| Formula | Symmetry | Functional | Remark | Result |
|---|---|---|---|---|
| monoclinic NbVAl2Si2 | C2 | r2SCAN | - | total magnetic moment per formula unit 0.00 μB |
| PbDyCuS3 | Pnma | r2SCAN | 4f moments left out | net moment 0.00 μB per formula unit |